Q: What does PET-MAD-S 1.6 (machine-learned potential) give for GaInNa₂Se₄ (space group I-42m)?
A: The cell volume (16 atoms) is 456.7 Å³ and the volume per atom is 28.55 Å³.

Q: What does r2SCAN give for Ag₂Pt₂ScY (space group Pm)?
A: The conventional cell volume is 115.5 Å³, the number of atoms in the cell is 6 and the volume per atom is 19.25 Å³.

Task: estimate the SevenNet-0+D3(BJ) (machine-learned potential) result for GaSCl (space group Amm2) (remark: doubtful: it relaxed to a cell whose proportions differ from the given one's by over 8%).
Answer: unit cell volume 145.4 Å³ and number of atoms in the cell 6

Task: estimate the vdW-DF2 result for CGaMg₃ (space group Pm-3m).
Answer: unit cell volume 88.16 Å³ and number of atoms in the cell 5